Computed values

Task: estimate the r2SCAN+rVV10 result for glassy Si₀.₅K₀.₃B₀.₁₃Na₀.₀₇O₁.₃₈ (remark: a learned potential made the glass; the cells have voids).
Answer: longitudinal sound speed c_L 4.59 km s⁻¹ and transverse acoustic velocity 2.58 km s⁻¹

Q: What does r2SCAN+D3 give for SmPd₂Al₃ in P6/mmm, hexagonal?
A: The longitudinal acoustic velocity (v_L) is 5.58 km s⁻¹, the transverse elastic wave velocity is 3.15 km s⁻¹ and the Debye temperature is 401 K.

Q: What does PBE+D3 give for corundum-type titanium(III) oxide in R3̄c, rhombohedral?
A: The longitudinal acoustic velocity (v_L) is 8.58 km s⁻¹, the transverse elastic wave velocity is 4.36 km s⁻¹ and the Debye temperature is 668 K.
When it is measured, the longitudinal speed of sound is 8.523 km/s (α-Al2O3 type, 300 K, Hill average of single-crystal constants, ultrasonic pulse), the transverse speed of sound is 4.529 km/s (α-Al2O3 type, 300 K, Hill average of single-crystal constants, ultrasonic pulse) and the Debye temperature is 674 K (corundum, calorimetric).